Computed values

compound & symmetry & theory & result \\
\hline
In₂K₃CsCl₆ & C2/m, no. 12 & r2SCAN+rVV10 & magnitude of the In quadrupole coupling constant 37.8 MHz; max. NQR freq. (In) 6.27 MHz \\
Sr₂N & R3̄m, no. 166 & r2SCAN+rVV10 & magnitude of the N quadrupole coupling constant 0.407 MHz; max. NQR freq. (N) 0.305 MHz \\
Ga₂TiSc₈ & C2/m, no. 12 & r²SCAN & magnitude of the Ga quadrupole coupling constant 3.54 MHz; max. NQR freq. (Ga) 1.97 MHz \\
Bi₂NaSb₃O₁₁ & Pn3̄, no. 201 & r²SCAN & magnitude of the Bi quadrupole coupling constant 737 MHz; max. NQR freq. (Bi) 123 MHz; V_zz(Sb) 4.15 ×10²¹ V/m²; asymmetry parameter η of the Sb EFG tensor 0.67; magnitude of the Sb quadrupole coupling constant 54.5 MHz; max. NQR freq. (Sb) 15.2 MHz \\
AlZn₂NiLa & Imm2, no. 44 & r²SCAN & magnitude of the Ni quadrupole coupling constant 7.30 MHz; max. NQR freq. (Ni) 3.66 MHz; V_zz(Al) -1.43 ×10²¹ V/m²; asymmetry parameter η of the Al EFG tensor 0.83; magnitude of the Al quadrupole coupling constant 5.08 MHz; max. NQR freq. (Al) 1.38 MHz \\
CsV2Br6 & C2/m & r2SCAN+U+rVV10 & magnitude of the V quadrupole coupling constant 4.12 MHz; max. NQR freq. (V) 0.882 MHz \\
AgCuCs₄As₂ & C2/m, no. 12 & r2SCAN+rVV10 & magnitude of the Cu quadrupole coupling constant 47.4 MHz; max. NQR freq. (Cu) 23.8 MHz; V_zz(Ag) -22.3 ×10²¹ V/m²; asymmetry parameter η of the Ag EFG tensor 0.04; V_zz(As) 6.31 ×10²¹ V/m²; asymmetry parameter η of the As EFG tensor 0.41 \\
Ga₂Pt₄Ca & P4₂/mnm, no. 136 & r²SCAN & magnitude of the Ga quadrupole coupling constant 33.5 MHz; max. NQR freq. (Ga) 16.7 MHz \\
Ga₄ZnSr₂Ge₃ & P4̄m2, no. 115 & r²SCAN & magnitude of the Zn quadrupole coupling constant 11.1 MHz; max. NQR freq. (Zn) 3.33 MHz \\
Rb2KScBr6 & P21/c & r2SCAN+rVV10 & magnitude of the K quadrupole coupling constant 0.683 MHz; max. NQR freq. (K) 0.350 MHz; V_zz(Sc) 0.41 ×10²¹ V/m²; asymmetry parameter η of the Sc EFG tensor 0.61; magnitude of the Sc quadrupole coupling constant 2.20 MHz; max. NQR freq. (Sc) 0.453 MHz \\
ScTiAu4Al2 & P4/mmm & r²SCAN & magnitude of the Ti quadrupole coupling constant 1.48 MHz; max. NQR freq. (Ti) 0.317 MHz \\
Sn₄Au₃Sr₂Ge & P4̄m2, no. 115 & r²SCAN & magnitude of the Ge quadrupole coupling constant 50.0 MHz; max. NQR freq. (Ge) 8.33 MHz \\